{"compound": "RaRuCl6", "space_group": "C2/c", "method": "r²SCAN+rVV10 shifted to the HSE06 gap", "computed offset of the absorption onset above the band gap [eV]": 0.06, "direct-transition absorption onset at α = 10 × 10⁴ cm⁻¹ [eV]": 2.92, "α_direct at λ = 589 nm [per μm]": 2.5, "theoretical maximum power conversion efficiency of a 0.5 μm thick solar cell from direct absorption [%]": 13.8}
{"compound": "Ba2CuUS5", "space_group": "Cmc21, No. 36", "method": "r²SCAN+rVV10 shifted to the HSE06 gap", "computed offset of the absorption onset above the band gap [eV]": 0.09, "direct-transition absorption onset at α = 10 × 10⁴ cm⁻¹ [eV]": 2.45, "α_direct at λ = 589 nm [per μm]": 6.9, "theoretical maximum power conversion efficiency of a 0.5 μm thick solar cell from direct absorption [%]": 28.9}
{"compound": "Cs2K2OsO4", "space_group": "C2/m, No. 12", "method": "r²SCAN shifted to the HSE06 gap", "computed offset of the absorption onset above the band gap [eV]": 0.14, "direct-transition absorption onset at α = 10 × 10⁴ cm⁻¹ [eV]": 3.57, "α_direct at λ = 589 nm [per μm]": 0.36, "theoretical maximum power conversion efficiency of a 0.5 μm thick solar cell from direct absorption [%]": 11.9}
{"compound": "Cs2WBr4F2", "space_group": "C2/m, No. 12", "method": "r²SCAN+U+rVV10 shifted to the HSE06 gap", "computed offset of the absorption onset above the band gap [eV]": 1.08, "α_direct at λ = 589 nm [per μm]": 0.00, "theoretical maximum power conversion efficiency of a 0.5 μm thick solar cell from direct absorption [%]": 5.2}
{"compound": "SrAu2S4", "space_group": "I41/a, No. 88", "method": "r²SCAN shifted to the HSE06 gap", "computed offset of the absorption onset above the band gap [eV]": 0.39, "direct-transition absorption onset at α = 10 × 10⁴ cm⁻¹ [eV]": 2.25, "α_direct at λ = 589 nm [per μm]": 4.5, "theoretical maximum power conversion efficiency of a 0.5 μm thick solar cell from direct absorption [%]": 19.7}
{"compound": "manganese selenide", "space_group": "R-3m, No. 166", "method": "r²SCAN shifted to the HSE06 gap", "computed offset of the absorption onset above the band gap [eV]": 0.70, "direct-transition absorption onset at α = 10 × 10⁴ cm⁻¹ [eV]": 2.99, "α_direct at λ = 589 nm [per μm]": 0.00, "theoretical maximum power conversion efficiency of a 0.5 μm thick solar cell from direct absorption [%]": 4.7}
{"compound": "Rb3Sr2PaTe6", "space_group": "C2/m, No. 12", "method": "r²SCAN shifted to the HSE06 gap with spin–orbit coupling", "computed offset of the absorption onset above the band gap [eV]": 0.02, "direct-transition absorption onset at α = 10 × 10⁴ cm⁻¹ [eV]": 2.50, "α_direct at λ = 589 nm [per μm]": 0.00, "theoretical maximum power conversion efficiency of a 0.5 μm thick solar cell from direct absorption [%]": 18.5}
{"compound": "V(SO4)2Cl", "space_group": "C2/m, No. 12", "method": "r²SCAN+rVV10 shifted to the HSE06 gap", "computed offset of the absorption onset above the band gap [eV]": 0.52, "direct-transition absorption onset at α = 10 × 10⁴ cm⁻¹ [eV]": 2.84, "α_direct at λ = 589 nm [per μm]": 4.2, "theoretical maximum power conversion efficiency of a 0.5 μm thick solar cell from direct absorption [%]": 14.7}
{"compound": "SrIn2PaCl8", "space_group": "Pmmm, No. 47", "method": "r²SCAN+rVV10 shifted to the HSE06 gap", "computed offset of the absorption onset above the band gap [eV]": 0.64, "direct-transition absorption onset at α = 10 × 10⁴ cm⁻¹ [eV]": 4.01, "α_direct at λ = 589 nm [per μm]": 0.00, "theoretical maximum power conversion efficiency of a 0.5 μm thick solar cell from direct absorption [%]": 2.2}
{"compound": "LaTaN3", "space_group": "P21/c, No. 14", "method": "r²SCAN shifted to the HSE06 gap", "computed offset of the absorption onset above the band gap [eV]": 0.39, "direct-transition absorption onset at α = 10 × 10⁴ cm⁻¹ [eV]": 2.39, "α_direct at λ = 589 nm [per μm]": 4.1, "theoretical maximum power conversion efficiency of a 0.5 μm thick solar cell from direct absorption [%]": 20.0}
{"compound": "Ba3In2Sb4", "space_group": "C2/c, No. 15", "method": "r²SCAN+rVV10 shifted to the HSE06 gap", "computed offset of the absorption onset above the band gap [eV]": 0.52, "direct-transition absorption onset at α = 10 × 10⁴ cm⁻¹ [eV]": 1.78, "α_direct at λ = 589 nm [per μm]": 23, "theoretical maximum power conversion efficiency of a 0.5 μm thick solar cell from direct absorption [%]": 20.2}
{"compound": "Ba3Bi2Se6", "space_group": "C2/m, No. 12", "method": "r²SCAN shifted to the HSE06 gap with spin–orbit coupling", "computed offset of the absorption onset above the band gap [eV]": 0.40, "direct-transition absorption onset at α = 10 × 10⁴ cm⁻¹ [eV]": 2.07, "α_direct at λ = 589 nm [per μm]": 11, "theoretical maximum power conversion efficiency of a 0.5 μm thick solar cell from direct absorption [%]": 21.2}
{"compound": "Ti2Ni2AlSb", "space_group": "I-42d, No. 122", "method": "r²SCAN shifted to the HSE06 gap", "computed offset of the absorption onset above the band gap [eV]": 0.18, "direct-transition absorption onset at α = 10 × 10⁴ cm⁻¹ [eV]": 1.42, "α_direct at λ = 589 nm [per μm]": 67, "theoretical maximum power conversion efficiency of a 0.5 μm thick solar cell from direct absorption [%]": 22.9}
{"compound": "LaInIrO6", "space_group": "P-31c, No. 163", "method": "r²SCAN shifted to the HSE06 gap", "computed offset of the absorption onset above the band gap [eV]": 0.19, "direct-transition absorption onset at α = 10 × 10⁴ cm⁻¹ [eV]": 2.19, "α_direct at λ = 589 nm [per μm]": 3.8, "theoretical maximum power conversion efficiency of a 0.5 μm thick solar cell from direct absorption [%]": 19.8}
{"compound": "K3Dy2YTe6", "space_group": "C2/m", "method": "r²SCAN+rVV10 shifted to the HSE06 gap", "remark": "4f levels left out", "computed offset of the absorption onset above the band gap [eV]": 1.00, "direct-transition absorption onset at α = 10 × 10⁴ cm⁻¹ [eV]": 2.99, "α_direct at λ = 589 nm [per μm]": 0.00, "theoretical maximum power conversion efficiency of a 0.5 μm thick solar cell from direct absorption [%]": 3.3}
{"compound": "Tb2SnI2", "space_group": "R-3m, No. 166", "method": "r²SCAN+rVV10 shifted to the HSE06 gap", "remark": "4f levels left out", "computed offset of the absorption onset above the band gap [eV]": 0.53, "direct-transition absorption onset at α = 10 × 10⁴ cm⁻¹ [eV]": 0.77, "α_direct at λ = 589 nm [per μm]": 20, "theoretical maximum power conversion efficiency of a 0.5 μm thick solar cell from direct absorption [%]": 1.5}
{"compound": "NaLaPo2", "space_group": "R-3m, No. 166", "method": "r²SCAN+rVV10 shifted to the HSE06 gap", "computed offset of the absorption onset above the band gap [eV]": 0.89, "direct-transition absorption onset at α = 10 × 10⁴ cm⁻¹ [eV]": 2.63, "α_direct at λ = 589 nm [per μm]": 0.00, "theoretical maximum power conversion efficiency of a 0.5 μm thick solar cell from direct absorption [%]": 6.3}
{"compound": "CsAgPu2S4", "space_group": "Cmcm", "method": "r²SCAN+rVV10 shifted to the HSE06 gap", "computed offset of the absorption onset above the band gap [eV]": 0.32, "direct-transition absorption onset at α = 10 × 10⁴ cm⁻¹ [eV]": 1.98, "α_direct at λ = 589 nm [per μm]": 12, "theoretical maximum power conversion efficiency of a 0.5 μm thick solar cell from direct absorption [%]": 22.6}
{"compound": "Ca7Mg2N6", "space_group": "C2/m, No. 12", "method": "r²SCAN shifted to the HSE06 gap", "computed offset of the absorption onset above the band gap [eV]": 0.19, "direct-transition absorption onset at α = 10 × 10⁴ cm⁻¹ [eV]": 3.09, "α_direct at λ = 589 nm [per μm]": 0.00, "theoretical maximum power conversion efficiency of a 0.5 μm thick solar cell from direct absorption [%]": 15.4}
{"compound": "stannite Cu2MnGeSe4", "method": "r²SCAN shifted to the HSE06 gap", "computed offset of the absorption onset above the band gap [eV]": 0.02, "direct-transition absorption onset at α = 10 × 10⁴ cm⁻¹ [eV]": 1.80, "α_direct at λ = 589 nm [per μm]": 16, "theoretical maximum power conversion efficiency of a 0.5 μm thick solar cell from direct absorption [%]": 32.4}
{"compound": "MgCd3O4", "space_group": "Pmmm", "method": "r²SCAN shifted to the HSE06 gap", "computed offset of the absorption onset above the band gap [eV]": 1.48, "direct-transition absorption onset at α = 10 × 10⁴ cm⁻¹ [eV]": 3.35, "α_direct at λ = 589 nm [per μm]": 0.074, "theoretical maximum power conversion efficiency of a 0.5 μm thick solar cell from direct absorption [%]": 4.7}
{"compound": "Cu2Ga2SeS3", "space_group": "C2, No. 5", "method": "r²SCAN shifted to the HSE06 gap", "computed offset of the absorption onset above the band gap [eV]": 0.12, "direct-transition absorption onset at α = 10 × 10⁴ cm⁻¹ [eV]": 3.08, "α_direct at λ = 589 nm [per μm]": 1.7, "theoretical maximum power conversion efficiency of a 0.5 μm thick solar cell from direct absorption [%]": 21.0}
{"compound": "SrMnPu2N4", "space_group": "Cmcm", "method": "r²SCAN shifted to the HSE06 gap", "computed offset of the absorption onset above the band gap [eV]": 0.04, "direct-transition absorption onset at α = 10 × 10⁴ cm⁻¹ [eV]": 1.36, "α_direct at λ = 589 nm [per μm]": 34, "theoretical maximum power conversion efficiency of a 0.5 μm thick solar cell from direct absorption [%]": 32.2}
{"compound": "KAgPo", "space_group": "P4/nmm, No. 129", "method": "r²SCAN+rVV10 shifted to the HSE06 gap", "computed offset of the absorption onset above the band gap [eV]": 0.05, "direct-transition absorption onset at α = 10 × 10⁴ cm⁻¹ [eV]": 2.25, "α_direct at λ = 589 nm [per μm]": 8.5, "theoretical maximum power conversion efficiency of a 0.5 μm thick solar cell from direct absorption [%]": 24.3}